Calculated properties

| crystal | symmetry | functional | result |
|---|---|---|---|
| CsZnF3 | Pm-3m | r²SCAN | unit-cell volume 75.00 Å³; number of atoms in the cell 5 |
| AgK₄RbO₂Te | P4/mmm, no. 123 | GGA-PBEsol | unit cell volume 270.2 Å³; number of formula units Z 1; volume per atom 30.02 Å³ |
| Li₃Si | Cmmm, no. 65 | GGA-PBE | unit cell volume (Z = 8) 521.6 Å³ |
| CdAsP | I212121 | r²SCAN | unit cell volume 286.3 Å³; number of atoms in the cell 12 |
| NiBe | Pm3̄m, no. 221 | r²SCAN | cell volume 17.34 Å³; number of formula units Z 1; volume per atom 8.671 Å³ |
| Zr5GeSb3 | P63/mcm | r²SCAN | unit-cell volume (Z = 2) 381.6 Å³ |
| CoTh₄C₃ | Pm3̄m, no. 221 | r²SCAN | unit cell volume 156.3 Å³; number of formula units Z 1; volume per atom 19.54 Å³ |
| Np₃Na₅O₁₂ | P6̄2m, no. 189 | r²SCAN+U | cell volume V 550.0 Å³; number of atoms in the cell 40 |